[r2SCAN + spin-orbit coupling] TbPdAs (No. 62), p-type conduction (remark: The undoped crystal's own electrons and holes change the coefficient by 10 μV/K or more up to 10¹⁹ per cm³ at 300 K, up to 10²⁰ at 600 K and up to 10²⁰ at 900 K, and the second set's often at heavier doping and lower temperature too. Those values, of which some even have their sign reversed, hang on the overlap, and on giving electrons and holes the same relaxation time. r2SCAN can close a real gap. In the DFT code and without spin-orbit coupling, HSE06 gives these bands no gap): thermopower S with 1e+18 carriers/cm³ at 600 K = -6 μV/K, thermopower S with 1e+19 carriers/cm³ at 600 K = 9 μV/K, thermopower S with 1e+20 carriers/cm³ at 600 K = 73 μV/K, thermopower S with 1e+21 carriers/cm³ at 600 K = 34 μV/K
[r2SCAN+rVV10] Li2MgCl4 (No. 91), (110)-oriented surface: surface energy σ = 0.33 J m⁻²
[r²SCAN] D019 Ti3In (P63/mmc), at 600 K: cubic-to-harmonic force ratio in percent at classical thermal displacements = 18, Γ_4ph as a percentage of Γ_total for heat-carrying phonons = 9, coherences' conductivity κ_C as a percentage of total lattice thermal conductivity = 5
[SCAN+rVV10] Sc2Se2Te (No. 71): formation energy per atom = -1.71 eV atom⁻¹
[r2SCAN+rVV10] C24H16N2 (Cm): electron mass 18° off the [101] direction = 6.0 m_0, electron mass 25° off the [10−1] direction = 11 m_0, effective mass of electrons along the crystallographic b axis = 24 m_0
[r2SCAN shifted to the HSE06 gap] SbO(PO4) (Fddd): refractive index for 589 nm light polarised parallel to the a-axis = 1.75, refractive index along the b axis at 589 nm = 1.76, refractive index along the c axis at 589 nm = 1.76
[r2SCAN + spin-orbit coupling] AgAsSe3F6 (No. 12), negative charge carriers (e⁻): thermopower S with 1e+18 carriers/cm³ at 600 K = -674 μV/K, thermopower S with 1e+19 carriers/cm³ at 600 K = -475 μV/K, thermopower S with 1e+20 carriers/cm³ at 600 K = -280 μV/K, thermopower S with 1e+21 carriers/cm³ at 600 K = -102 μV/K
[r²SCAN] WRu2Ir (No. 38): reflectance at a wavelength of 450 nm = 62 %, reflectance at a wavelength of 550 nm = 61 %, reflectance at a wavelength of 633 nm = 60 %, reflectance at a wavelength of 650 nm = 60 %